First-principles data

Ge₉Sn (space group #8) / PET-OMat-S (machine-learned potential) / unit cell volume 504.0 Å³ / number of formula units Z 2
AlGaP₂ (space group #156) / GFN1-xTB (tight binding) / unit cell volume 87.72 Å³ / number of formula units Z 1
Sr₂SeSO₂ (space group #160) / SevenNet-0 (machine-learned potential) / cell volume (hexagonal axes, 18 atoms) 414.4 Å³ / volume per atom 23.02 Å³
BaPbBO3Br (space group P3) / MACE-MPA-0 (machine-learned potential) / volume of the unit cell 174.4 Å³ / number of formula units Z 1
L12 Pt₃Y / DFT (LDA) / cell volume (4 atoms) 65.49 Å³
Ca6SiO8 (space group Fm-3m) / DFT-HSE06 / unit cell volume 810.0 Å³ / number of atoms in the cell 60
ZrPbO₃ (space group #38) / DFT-r2SCAN / unit-cell volume 146.8 Å³ / number of atoms in the cell 10
ScYNa₂SeS₃ (space group #6) / AM05 / conventional cell volume 174.8 Å³ / number of atoms in the cell 8